Within r2SCAN+rVV10, Fm-3m CaO(100) on Fm-3m Mg2Sn(111) is found to have an ideal work of separation of 0.800 J m⁻², a shortest nearest-neighbor distance across the interface of 2.02 Å and an interface dipole potential of -1.74 eV.

Within PET-OMat-S (machine-learned potential), HfN3NbRu (space group P312, #149) is found to have an enthalpy of formation of -0.73 eV per atom.

Within DFT (r2SCAN), fergusonite LaNbO4 (space group C2/c) is found to have a maximum phonon frequency of 827 cm-1, a highest Γ-point LO phonon wavenumber of 827 cm-1, a first moment of the normalized phonon density of states of 340 cm-1, a Debye temperature Θ_D based on the mean phonon frequency ⟨ω⟩ of 653 K, a maximum phonon gap width Δω_max of 97 cm-1 and a zero-point vibrational energy of 63.3 meV atom⁻¹.

Ir3Na4O8 (space group P4132, #213) was studied in DFT (r2SCAN) (remark: the magnetic order is undecided), where its maximum local moment m_max equals 0.32 μB, its magnetisation μ_0M equals 0.00 T and its energy change from FM to the most stable non-FM ordering equals -3 meV per magnetic atom.